compound  space group  theory  result
V3Cu  Cmmm  DFT-PBEsol  conventional cell volume (8 atoms) 100.2 Å³
Ba2BeH6  C2, No. 5  DFT-r2SCAN  conventional cell volume (18 atoms) 295.2 Å³
AgCaO2  C2/m, No. 12  DFT-HSE06  conventional cell volume (Z = 4) 217.1 Å³; volume per atom 13.57 Å³
wolframite-type MgMoO4  P2/c  r2SCAN+rVV10  conventional cell volume 129.3 Å³; number of formula units Z 2
WS3  P4/ncc  revTPSS  conventional cell volume (16 atoms) 416.4 Å³
Pb4S3Te  Amm2  DFT-r2SCAN  conventional cell volume 463.4 Å³; number of atoms in the cell 16
As2In3N  Immm, No. 71  SevenNet-l3i5 (machine-learned potential)  conventional cell volume (Z = 2) 244.0 Å³
Nb2NiRuSi2  R-3m, No. 166  DFT-PBEsol  conventional cell volume (hexagonal axes, 18 atoms) 289.0 Å³
CaYPd2  P4/mmm  DFT-r2SCAN  conventional cell volume 86.79 Å³; number of formula units Z 1
Cr5W3  P4/mmm, No. 123  mBEEF  conventional cell volume 102.1 Å³; number of formula units Z 1
Al3NiPdPtZr3  P-6, No. 174  MS0  conventional cell volume (Z = 1) 152.8 Å³; volume per atom 16.98 Å³
WSe3O12  R-3  SevenNet-l3i5 (machine-learned potential)  conventional cell volume (hexagonal axes, 48 atoms) 509.8 Å³; volume per atom 10.62 Å³